DFT results

Calculations on Ba2CaPuO6 in C2/m with r2SCAN yield an average volume per atom of 16.1 Å3/atom. Calculations on Fe₃GaAl₂ in P4/mmm (-3.6% biaxial strain in the (001) plane) with PBEsol yield a lowest zone-center optical phonon frequency (negative if imaginary) of 161.4 cm^-1. With a dielectric-dependent hybrid + spin-orbit coupling, we obtain for the BaTiₓGe₁₋ₓO₃ (x = 0.25)/LaScO₃ heterojunction, (001) orientation, at the in-plane lattice constant of BaTi₀.₂₅Ge₀.₇₅O₃ a valence band offset (BaTi₀.₂₅Ge₀.₇₅O₃ relative to LaScO₃) of -0.180 eV, a computed Eg(BaTi₀.₂₅Ge₀.₇₅O₃) of 3.231 eV and a computed Eg(LaScO₃) of 6.212 eV. Calculations on PbNi3(P2O7)2 in P21/c with r2SCAN+U yield a shear modulus of elasticity of 56.8 GPa, an elastic modulus of 145 GPa, a Poisson ratio of 0.27, a density of 4.83 g/cm3, an incompressibility K of 105 GPa and a universal anisotropy of 0.14. With r2SCAN, we obtain for Co4Ga3Ge in P4/mmm an unscreened free-electron (Drude) plasma energy of 4.49 eV, a lowest principal unscreened plasma frequency of 2.97 eV, a solar absorptance of an opaque sample of 47 %, a fraction of daylight transmitted by a 10-nm-thick film of 31 % and an average interband ε₂ between 800 and 2500 nm of 24. With HSE06, we obtain for Sr2ZnNi2(PO4)4 in P1 a largest magnitude of the magnetisation integrated over one Ni-centred atomic sphere of 1.80 μB and a largest magnitude of the magnetisation integrated over one O-centred atomic sphere of 0.42 μB. With HSE06 + spin-orbit coupling, we obtain for CB electrons in SrB₂S₄ in R-3 an absolute Seebeck coefficient S(T = 600 K) at doping level N = 1e+18 cm⁻³ of -739 uV/K, an absolute Seebeck coefficient S(T = 600 K) at doping level N = 1e+19 cm⁻³ of -541 uV/K, an absolute Seebeck coefficient S(T = 600 K) at doping level N = 1e+20 cm⁻³ of -343 uV/K and an absolute Seebeck coefficient S(T = 600 K) at doping level N = 1e+21 cm⁻³ of -148 uV/K. Calculations on a (001) slab of FeCoNi₃ in Cmcm (3.5 Å film) with PBEsol yield a workfunction of 4.81 eV. Calculations on Ca₃NiPd₆Pt₂ in R-3m with r2SCAN yield a DOS(EF) of 0.64 per eV per atom. With HSE06, we obtain for F migration by the vacancy mechanism in LiF (rock-salt, charge +1) a migration barrier for the shortest hop (2.82 Å) of 0.80 eV. Calculations on Ni₂HfSn in P6₃/mmc with r2SCAN yield a Fermi-level DOS projected onto Ni 3d orbitals (per eV per Ni atom) of 0.71, a Fermi-level DOS projected onto Hf 5d orbitals (per eV per Hf atom) of 0.86, a Fermi-level DOS projected onto Sn 5s orbitals (per eV per Sn atom) of 0.013 and a Fermi-level DOS projected onto Sn 5p orbitals (per eV per Sn atom) of 0.40. With r2SCAN, we obtain for YSc(BO₃)₂ in R-3 a static dielectric constant of 12.8.